We ran r²SCAN+U on Na4CoTeO6 [P2/c] (at T = 300 K) and found that its phononic part of the thermal conductivity is 3.5 W m-1 K-1, its phonon thermal conductivity of the isotopically pure crystal is 3.5 W m-1 K-1, its κ<sub>lat</sub> (grain size 100 nm) is 2.5 W m-1 K-1, its lattice thermal diffusivity (D<sub>lat</sub>) is 1.2 mm²/s, its isochoric heat capacity per unit volume is 2.86 MJ/(m³ K) and its heat-capacity-weighted relative anharmonic linewidth (% of phonon frequency) is 2.8.

When orthorhombic Ir<sub>5</sub>Sr<sub>2</sub>Si<sub>4</sub> [Fmmm] is calculated with r²SCAN, the B<sub>0</sub> is 147 GPa.

We ran r²SCAN on orthorhombic Rh<sub>3</sub>Fe<sub>2</sub>Y<sub>2</sub>B<sub>4</sub> [Fmmm] and found that its Fermi-level DOS projected onto Y 4d orbitals (per eV per Y atom) is 0.58, its Fermi-level DOS projected onto Fe 3d orbitals (per eV per Fe atom) is 0.46, its Fermi-level DOS projected onto Rh 4d orbitals (per eV per Rh atom) is 0.29 and its Fermi-level DOS projected onto B 2p orbitals (per eV per B atom) is 0.19.

When monoclinic RbCmW<sub>2</sub>O<sub>8</sub> [C2/c] is calculated with r²SCAN, the cell volume per atom is 13.9 Å³ per atom.